Simulation summary

At the r²SCAN level, MoHf5N6 (space group C2/m) shows a volume of the unit cell (Z = 2) of 273.1 Å³ and a volume per atom of 11.38 Å³.
At the HSE level, Sn3AuLi2Sr3 (space group R32) shows a unit-cell volume (hexagonal axes) of 747.4 Å³ and a number of formula units Z of 3.
According to HSE, YBaKF6 (space group P-6) has a conventional cell volume of 136.8 Å³ and a number of atoms in the cell of 9.
At the r²SCAN+rVV10 level, PdRb2As2 (space group Cmcm) shows a volume of the unit cell (Z = 4) of 599.4 Å³ and a volume per atom of 29.97 Å³.